Calculated properties

Q: What does r2SCAN with HSE06 band edges give for F on O's site in cubic Sc2O3 (Ia-3)?
A: The unpaired electrons (charge +1) is 0.00, the unpaired electrons (charge 0) is 1 and the unpaired electrons (charge -1) is 0.00.